{"formula": "TaW2", "sg": "P-3m1", "xc": "r2SCAN", "density of states within about 0.2 eV of the Fermi level [states/eV per atom]": 0.429, "Drude plasma energy (mean over directions) [eV]": 7.108, "Drude plasma energy (in the basal plane) [eV]": 7.095, "Drude plasma energy (along c) [eV]": 7.136, "resistivity times mean free path, ρλ (mean over directions) [10⁻¹⁶ Ω m²]": 9.173, "resistivity times mean free path, ρλ (in the basal plane) [10⁻¹⁶ Ω m²]": 9.214}